Simulation summary

When Al5Ca2 (C2/m) is calculated with r²SCAN, the conventional cell volume (14 atoms) is 303.0 Å³. We ran PET-OMat-S (machine-learned potential) on ScFeGe (P-62m) (remark: doubtful: it relaxed to a cell whose proportions differ from the given one's by over 8%) and found that its conventional cell volume (9 atoms) is 143.9 Å³. We ran r²SCAN on AgTe2 (Pa-3) and found that its unit-cell volume (12 atoms) is 345.2 Å³. When NaYGaSbO6 (Pc) is calculated with r2SCAN+rVV10, the unit cell volume is 222.8 Å³ and the number of atoms in the cell is 20. We ran OFR2 on SnHf2Mg (P4/mmm) and found that its volume of the conventional unit cell (Z = 1) is 82.63 Å³. We ran SevenNet-l3i5 (machine-learned potential) on ScTaGa (P4/nmm) and found that its unit cell volume (Z = 2) is 117.8 Å³ and its volume per atom is 19.63 Å³. We ran r²SCAN on PtRh2W3 (P3m1) and found that its volume of the conventional unit cell is 90.70 Å³ and its number of atoms in the cell is 6. We ran GGA-PBEsol on AlGaZn2Zr2 (P-6m2) and found that its volume of the conventional unit cell is 101.3 Å³, its number of atoms in the cell is 6 and its volume per atom is 16.89 Å³. When Ta5Nb (P-3m1) is calculated with BEEF-vdW, the volume of the conventional unit cell is 110.0 Å³, the number of formula units Z is 1 and the volume per atom is 18.34 Å³. We ran r²SCAN on Ga4PdBa2Ge3 (P-4m2) and found that its volume of the conventional unit cell is 224.4 Å³, its number of formula units Z is 1 and its volume per atom is 22.44 Å³. We ran GFN1-xTB (tight binding) on GaAl3As4 (P-3m1) (remark: doubtful: it relaxed to a cell whose proportions differ from the given one's by over 8%) and found that its volume of the conventional unit cell is 140.1 Å³ and its number of formula units Z is 1. When VNiC (Pmma) is calculated with r²SCAN, the unit-cell volume is 742.6 Å³ and the number of formula units Z is 26. We ran r2SCAN+D3(BJ) on cinnabar-type HgSe (P3221) and found that its volume of the unit cell (6 atoms) is 158.3 Å³ and its volume per atom is 26.38 Å³. When Al4AsP3 (P-43m) is calculated with GFN1-xTB (tight binding), the unit cell volume is 171.4 Å³, the number of formula units Z is 1 and the volume per atom is 21.43 Å³. We ran PET-OMat-S (machine-learned potential) on Ni2Ti2SiGe (P2_1/m) and found that its conventional cell volume (12 atoms) is 163.0 Å³. When Ga3Ru7 (C2/m) is calculated with GGA-PBEsol, the volume of the unit cell (20 atoms) is 271.5 Å³ and the volume per atom is 13.57 Å³. We ran r2SCAN+D3(BJ)-ATM on BeInAlTeSe3 (P1) and found that its unit-cell volume (7 atoms) is 179.0 Å³. When IrCr2SbO8 (Cmmm) is calculated with r²SCAN (remark: doubtful), the unit cell volume is 252.3 Å³, the number of atoms in the cell is 24 and the volume per atom is 10.51 Å³. When Ba15Be4O12Te7 (P-3m1) is calculated with r²SCAN, the volume of the conventional unit cell is 1168 Å³ and the number of atoms in the cell is 38. When CuAu-I ordered GaInAs2 (P-4m2) is calculated with GGA-PBEsol, the cell volume is 101.6 Å³ and the number of formula units Z is 1. When ilmenite-type magnesium metastannate is calculated with GGA-PBEsol, the unit cell volume (hexagonal axes) is 340.3 Å³ and the number of formula units Z is 6. When Si3BN5 (C2/m) is calculated with r²SCAN, the cell volume (36 atoms) is 375.1 Å³ and the volume per atom is 10.42 Å³. We ran PET-OMat-S (machine-learned potential) on Fe4P (Pm-3m) and found that its volume of the conventional unit cell is 70.61 Å³, its number of formula units Z is 1 and its volume per atom is 14.12 Å³. When Zr4Si3Ge5 (Cm) is calculated with HSE06, the unit cell volume is 419.6 Å³ and the number of formula units Z is 2. When W6Mo (C2/m) is calculated with r²SCAN, the volume of the unit cell is 223.1 Å³, the number of atoms in the cell is 14 and the volume per atom is 15.94 Å³. When SiH2 (C2/m) is calculated with r2SCAN+rVV10, the conventional cell volume (12 atoms) is 156.5 Å³. When NiV2O6 (Pmma) is calculated with HSE06, the conventional cell volume (18 atoms) is 233.6 Å³ and the volume per atom is 12.98 Å³. When Rb3SeS4 (C2/m) is calculated with r2SCAN+rVV10, the cell volume V (16 atoms) is 514.1 Å³. We ran r²SCAN on MoSc2 (P4/nmm) and found that its unit-cell volume is 128.2 Å³ and its number of formula units Z is 2. We ran r2SCAN+rVV10 on Au6Cu (P4/mmm) and found that its unit cell volume is 124.3 Å³ and its number of formula units Z is 1. When chalcopyrite CGSe is calculated with vdW-DF3-opt2, the conventional cell volume is 354.7 Å³ and the number of atoms in the cell is 16. When Al3Pd2Ge4 (I4/mmm) is calculated with GGA-PBEsol, the unit cell volume is 293.4 Å³ and the number of atoms in the cell is 18.